Simulation summary

According to r2SCAN+rVV10, rubidium mercury sulfide (Rb2HgS2) (Pa-3, #205) has a density ρ of 3.68 g/cm³ and an E_coh per atom of 2.63 eV per atom.

According to DFT-r2SCAN, cobalt phosphoselenide (P2_13, #198) has a density ρ of 6.44 g/cm³, an energy relative to competing phases of 37 meV/atom and an E_coh per atom of 3.99 eV per atom. Experiment gives CoPSe (pyrite-type derivative, Pa-3) a density of 6.29 g/cm³ (298 K, high-pressure modification, X-ray density).

According to DFT-r2SCAN, Nb3TcB2As2 (P3m1, #156) has a density ρ of 7.86 g/cm³ and an energy relative to competing phases of 83 meV/atom.

According to DFT-PBEsol, intermetallic Mg3In (I4/mmm, #139) has a density ρ of 3.51 g/cm³ and an electronic density of states at the Fermi level N(E_F) of 0.40 per eV per atom.

At the DFT-r2SCAN level, intermetallic TaRe3 (Fm-3m, #225) shows a density ρ of 19.85 g/cm³, an E_coh per atom of 7.70 eV per atom and an electronic density of states at the Fermi level N(E_F) of 0.87 per eV per atom. Experimentally, TaRe3 (I-43m) has a density of 19.3 g/cm³ (approximate).

According to DFT-PBE, intermetallic LiCoAl2 (Fm-3m, #225) has a density ρ of 3.96 g/cm³, an energy relative to competing phases of 21 meV/atom, an E_coh per atom of 3.75 eV per atom and an electronic density of states at the Fermi level N(E_F) of 0.56 per eV per atom.

According to DFT-r2SCAN, K2MnIO6 (I4/mmm, #139) has a density ρ of 4.80 g/cm³ and an E_coh per atom of 3.60 eV per atom.

At the DFT-r2SCAN level, Cu4GeO8 (F-43m, #216) shows a density ρ of 5.52 g/cm³ and an E_coh per atom of 4.04 eV per atom.

At the DFT-r2SCAN level, neodymium manganese gallium germanide (NdMn6GaGe5) (Amm2, #38) shows a density ρ of 7.16 g/cm³, an energy relative to competing phases of 76 meV/atom and an electronic density of states at the Fermi level N(E_F) of 0.39 per eV per atom.

According to r2SCAN+rVV10, ordered GeSe0.75S0.25 (Pm, #6) has a density ρ of 5.04 g/cm³, an energy relative to competing phases of 31 meV/atom and an E_coh per atom of 3.65 eV per atom.

According to DFT-r2SCAN, AgBiCl6 (R-3) has a density ρ of 4.06 g/cm³, an energy relative to competing phases of 96 meV/atom and an E_coh per atom of 2.31 eV per atom.

At the r2SCAN+U level, K2Mn3F12 (R3m) shows a density ρ of 2.66 g/cm³ and an energy relative to competing phases of 130 meV/atom.

According to DFT-PBEsol, NbAl3B8 (P6/mmm) has a density ρ of 4.21 g/cm³ and an electronic density of states at the Fermi level N(E_F) of 0.14 per eV per atom.

At the DFT-r2SCAN level, BeGa2O4 (Fd-3m) shows a density ρ of 5.62 g/cm³, an energy relative to competing phases of 99 meV/atom and an E_coh per atom of 5.22 eV per atom.

According to r2SCAN+rVV10, In2ZrS4Br2 (C2/m, #12) has a density ρ of 4.45 g/cm³ and an E_coh per atom of 4.08 eV per atom.

At the DFT-r2SCAN level, thallium oxyfluoride (Fddd, #70) shows a density ρ of 9.35 g/cm³, an E_coh per atom of 3.31 eV per atom and an electronic density of states at the Fermi level N(E_F) of 0.01 per eV per atom. As measured, TlOF (cubic, I213) has a density of 9.9 g/cm³.

At the DFT-r2SCAN level, La2Fe2O3S2 (I4/mmm, #139) shows a density ρ of 5.70 g/cm³, an energy relative to competing phases of 35 meV/atom and an E_coh per atom of 5.85 eV per atom.

At the DFT-r2SCAN level, NaRh4SbAs2 (P4/mmm, #123) shows a density ρ of 8.28 g/cm³, an E_coh per atom of 4.43 eV per atom and an electronic density of states at the Fermi level N(E_F) of 0.23 per eV per atom.

According to DFT-r2SCAN, sodium barium bromide (NaBaBr3) (Pnma, #62) has a density ρ of 4.32 g/cm³, an energy relative to competing phases of 33 meV/atom and an E_coh per atom of 3.64 eV per atom.

At the r2SCAN+rVV10 level, Ge2SiO6 (P4_2/mnm, #136) shows a density ρ of 5.69 g/cm³, an energy relative to competing phases of 45 meV/atom and an E_coh per atom of 5.58 eV per atom.

According to r2SCAN+rVV10, aluminum metaphosphate (P-3c1, #165) has a density ρ of 2.77 g/cm³, an energy relative to competing phases of 7 meV/atom and an E_coh per atom of 5.66 eV per atom. In the lab, AlP3O9 (tetragonal) shows a density of 2.779 g/cm³ (298 K).

According to DFT-r2SCAN, barium chromium titanium fluoride (BaCrTiF7) (Cc, #9) has a density ρ of 4.37 g/cm³, an energy relative to competing phases of 53 meV/atom and an E_coh per atom of 5.18 eV per atom.

At the r2SCAN+rVV10 level, barium phosphide (Ba3P14) (P1, #1) shows a density ρ of 3.10 g/cm³ and an E_coh per atom of 3.85 eV per atom.

At the DFT-r2SCAN level, LaMnSiSb (I4/mmm, #139) shows a density ρ of 5.95 g/cm³, an energy relative to competing phases of 248 meV/atom, an E_coh per atom of 4.28 eV per atom and an electronic density of states at the Fermi level N(E_F) of 0.41 per eV per atom.

According to r2SCAN+rVV10, antimony trisulfide (P2_1/m, #11) has a density ρ of 4.51 g/cm³, an energy relative to competing phases of 21 meV/atom and an E_coh per atom of 3.26 eV per atom. Experimentally, Sb2S3 (Pnma) has a density of 4.64 g/cm³ (288 to 298 K) and a cohesive energy of 3.12 eV per atom (heats of formation).

At the r2SCAN+rVV10 level, Be3(AsO4)2·2H2O (C2/c, #15) shows a density ρ of 3.10 g/cm³, an energy relative to competing phases of -11 meV/atom and an E_coh per atom of 4.74 eV per atom.

At the DFT-PBEsol level, ordered PdCd0.5Zn0.5 (P4/mmm, #123) shows a density ρ of 10.76 g/cm³ and an electronic density of states at the Fermi level N(E_F) of 0.23 per eV per atom.

At the DFT-r2SCAN level, lithium potassium sulfate (P31c, #159) shows a density ρ of 2.40 g/cm³, an energy relative to competing phases of -8 meV/atom and an E_coh per atom of 4.45 eV per atom. When KLiSO4 (P63) is measured, the density is 2.393 g/cm³ (293 K).

At the r2SCAN+rVV10 level, terbium bismuth telluride (TbBiTe3) (C2/m, #12) shows a density ρ of 6.98 g/cm³.

At the DFT-r2SCAN level, CsBrF6 (R-3) shows a density ρ of 3.78 g/cm³, an energy relative to competing phases of -68 meV/atom and an E_coh per atom of 2.50 eV per atom.

According to DFT-PBE, intermetallic NpOsPt (Cm, #8) has a density ρ of 18.71 g/cm³, an energy relative to competing phases of 60 meV/atom, an E_coh per atom of 6.63 eV per atom and an electronic density of states at the Fermi level N(E_F) of 2.32 per eV per atom.

According to DFT-r2SCAN, LiAlH4 (I41/a) has a density ρ of 1.18 g/cm³, an energy relative to competing phases of 35 meV/atom and an E_coh per atom of 2.61 eV per atom. When LiAlH4 (P21/c) is measured, the density is 917 kg/m³ (298 K) and the cohesive energy is 1472.7 kJ/mol (standard enthalpy of atomisation at 298 K).